Computed values

[PBEsol] thortveitite-type In2O7Si2, +2% strain along the [001] axis, no transverse cell relaxation: strain energy = 3.054 meV atom⁻¹, uniaxial normal stress (compression negative) = 4.493 GPa
[PET-MAD-S 1.6+D3(BJ) (machine-learned potential)] ScInN2 [I41/amd], +1.5% biaxial strain in the (001) plane: strain energy = 5.445 meV atom⁻¹, mean biaxial stress (tension positive) = 4.746 GPa
[r²SCAN+D3(BJ)] 4H-Ge [P63/mmc], -0.8% uniaxial strain along [11-20]: strain energy = 0.673 meV atom⁻¹, uniaxial normal stress (compression negative) = -1.182 GPa
[PET-MAD-S 1.6+D3(BJ) (machine-learned potential)] CdMgSSe [P3m1], (0001) biaxial strain, ε = +2%: strain energy = 5.246 meV atom⁻¹, mean biaxial stress (tension positive) = 1.635 GPa
[PET-OMat-S (machine-learned potential)] As2CsMg4Sb [P4/mmm], +2% (100) biaxial strain, out-of-plane dimension fixed: strain energy = 3.917 meV atom⁻¹, mean biaxial stress (tension positive) = 1.027 GPa
[r²SCAN+D3(BJ)] As2Se3 [R-3m], (0001) biaxial strain, ε = +2.4%: strain energy = 9.974 meV atom⁻¹, mean biaxial stress (tension positive) = 2.840 GPa
[rVV10] S3Se5W4 [P3m1], (0001) biaxial strain, ε = -1.2%: strain energy = 4.307 meV atom⁻¹, mean biaxial stress (tension positive) = -2.887 GPa
[PBEsol] InN4Sc2Y [I-4m2], -2.4% (001) biaxial strain, out-of-plane dimension fixed: strain energy = 22.25 meV atom⁻¹, mean biaxial stress (tension positive) = -12.58 GPa
[PET-OMat-S (machine-learned potential)] AgLiNaSb [P63mc], (0001) biaxial strain, ε = +1%: strain energy = 1.061 meV atom⁻¹, mean biaxial stress (tension positive) = 0.737 GPa
[r2SCAN] Nb2O6Pb [C2/m], (001) biaxial strain, ε = -1.5%: strain energy = 4.049 meV atom⁻¹, mean biaxial stress (tension positive) = -2.905 GPa
[rSCAN] clausthalite (PbSe), -1.2% axial strain in the [111] direction: strain energy = 0.661 meV atom⁻¹, uniaxial normal stress (compression negative) = -0.583 GPa
[MACE-MPA-0 (machine-learned potential)] Al3Au3ScZr2 [Amm2], (001) biaxial strain, ε = +1%: strain energy = 1.929 meV atom⁻¹, mean biaxial stress (tension positive) = 1.639 GPa